Calculated properties

When amorphous Si70Ca24B6 oxynitride with 16% N is calculated with r2SCAN+rVV10 (remark: a learned potential made the glass), the mean Born charge (B) is 2.06 e, the mean Born charge (Ca) is 2.35 e, the mean Born charge (N) is -2.04 e, the mean Born charge (O) is -1.74 e and the mean Born charge (Si) is 3.11 e.
When monoclinic lanthanum platinum fluoride LaPtF<sub>7</sub> (P2<sub>1</sub>/c, #14) is calculated with r2SCAN, the distance to the next valence band is 0.00 eV.
We ran r2SCAN on an orthorhombic lanthanum niobium oxide La<sub>8</sub>Nb<sub>7</sub>O<sub>22</sub>(010) slab (Ccc2, #37) (terminated by a half layer of NbO<sub>2</sub> over La<sub>2</sub>O<sub>2</sub>) and found that its outer atoms move out from slab middle (O) is -0.01 Å and its outer atoms move out from slab middle (Nb) is -0.11 Å.
We ran r2SCAN on La3In2Ga3O12 (Ia-3d) and found that its rms displacement along one axis at 0 K (La) is 0.032 Å, its rms displacement along one axis at 0 K (In) is 0.032 Å, its rms displacement along one axis at 0 K (Ga) is 0.036 Å and its rms displacement along one axis at 0 K (O) is 0.055 Å.
When an O vacancy (V<sub>O</sub>) in tetragonal silver zinc gallium oxide AgZn<sub>2</sub>GaO<sub>4</sub> (I-42m, #121) is calculated with r2SCAN with HSE06 band edges (remark: further charges may be stable), the transition level above valence band (+2/0) is 0.78 eV and the transition level below conduction band (+2/0) is 0.87 eV.
When orthorhombic barium silver bismuth fluoride BaAg<sub>2</sub>BiF<sub>8</sub> (Pmn2<sub>1</sub>, #31) is calculated with r2SCAN, the net spin moment (with spin-orbit coupling) is 0.98 μB per formula unit.
When a triclinic barium tin tungsten nitride Ba<sub>7</sub>SnW<sub>8</sub>N<sub>24</sub>(100) slab (P1, #1) is calculated with r2SCAN (remark: may be polar), the surface energy is 0.81 J/m².
When rhombohedral hafnium sulfide Hf<sub>2</sub>S<sub>3</sub> (R-3, #148) is calculated with HSE06 (remark: doubtful: it includes the strain energy of another functional's geometry), the formation energy is -1.66 eV per atom.
We ran v2-sregTM on B2 IrAl and found that its density of states within about 0.4 eV of the Fermi level is 0.326 states/eV per atom.
When TiN (100) [Fm-3m] on a MnTe (10-10) [P6<sub>3</sub>/mmc] substrate is calculated with r2SCAN+rVV10 (remark: this method failed a lab check: work of separation), the work of separation is 0.51 J/m².
We ran r2SCAN on tetragonal Rh-Au-Sn compound RhAuSn<sub>4</sub> (P4/mmm, #123) and found that its resistivity times mean free path along worst axis is 16.6 ×10⁻¹⁶ Ω m².
We ran r2SCAN on a matlockite-type PrOCl(103) slab (terminated by Cl over PrO) (remark: 4f levels left out) and found that its calculated gap at face is 4.57 eV.
We ran r2SCAN+rVV10 on Rb3Dy3US8 (rubidium dysprosium uranium sulfide) (R-3m) and found that its net moment without 4f moments is 0.00 μB per formula unit.
We ran r2SCAN on trigonal BaAlGeH (P3m1, #156) (remark: signs depend on the cell's orientation) and found that its ions' part of the Pockels coefficient (r33) is 2.97 pm/V, its ions' part of the Pockels coefficient (r51) is 1.11 pm/V, its ions' part of the Pockels coefficient (r22) is 0.83 pm/V and its ions' part of the Pockels coefficient (r13) is 1.03 pm/V.
We ran r2SCAN on orthorhombic Y-Zr compound YZr<sub>5</sub> (Amm2, #38) and found that its mean Bader basin volume (Y) is 19.1 Å³ and its mean Bader basin volume (Zr) is 25.8 Å³.
We ran r2SCAN on cubic calcium lead nitride Ca<sub>6</sub>Pb<sub>2</sub>N (Fm-3m, #225) and found that its states at the Fermi level is 0.002 per eV per atom.
When monoclinic SnSiGe<sub>4</sub>N<sub>8</sub> (Pm, #6) is calculated with r2SCAN+D3(BJ)-ATM (remark: doubtful: it includes the strain energy of another functional's geometry), the formation energy is -0.26 eV per atom.
When monoclinic Nd<sub>5</sub>AsS<sub>5</sub> (C2/m, #12) is calculated with r2SCAN with the coupling to phonons, the Sommerfeld coefficient γ in r2SCAN, with any correction for spin-orbit coupling is 9.38 mJ/(mol K²).
When triclinic CrTi<sub>3</sub>Sb<sub>2</sub>(PO<sub>4</sub>)<sub>6</sub> (P1, #1) is calculated with r2SCAN+U shifted to the HSE06 gap, the calculated onset above band gap is 0.01 eV, the onset of direct absorption at 10 per μm is 1.60 eV, the direct absorption at 589 nm is 2.4 per μm and the efficiency of an ideal solar cell 0.5 μm thick by direct absorption is 27.6 %.
When tetragonal La-Zr-Ir compound LaZr<sub>2</sub>Ir<sub>2</sub> (I4/mmm, #139) is calculated with r2SCAN, the elastic constant (C11) is 187 GPa, the elastic constant (C12) is 106 GPa, the elastic constant (C13) is 106 GPa, the elastic constant (C33) is 176 GPa, the elastic constant (C44) is 20.9 GPa and the elastic constant (C66) is 52.0 GPa.
We ran PBEsol on monoclinic Cd<sub>3</sub>S<sub>2</sub>Te (Cm, #8) (+1.5% biaxial strain in the (001) plane) and found that its volume is 28.1 Å³ per atom.
We ran HSE06+BSE on tetragonal GeTiO<sub>3</sub> (P4mm, #99) (at 4 GPa) and found that its binding energy of the lowest direct exciton is 0.472 eV and its refractive index at 589 nm with excitons is 2.595.
We ran r2SCAN on Zr3TiPd2 (P4mm) and found that its mean Bader basin volume (Zr) is 17.8 Å³, its mean Bader basin volume (Ti) is 13.2 Å³ and its mean Bader basin volume (Pd) is 23.0 Å³.
When hexagonal scandium cobalt germanide ScCoGe (P-62m, #189) is calculated with r2SCAN, the absorption of a small sphere in water (400 to 700 nm) is 12 μm²/μm³ and the absorption of a small sphere in water (700 to 1350 nm) is 4.5 μm²/μm³.